First-principles data

## Mg2VN3 in Cmc2_1, gap: G0W0
G₀W₀@r²SCAN results
minimum vertical gap from one-shot GW before the excitonic correction: 3.72 eV

## KCa3GaAl2Ge3O14 in P1
G₀W₀@r²SCAN results
minimum vertical gap from one-shot GW before the excitonic correction: 6.58 eV